DFT results

At the r²SCAN level, Sc4AgGa3 (No. 123) shows a Ga 4p orbital occupancy per atom of 2.6 and a gallium 4p band centre (filled states only, Fermi level at zero) of -2.46 eV.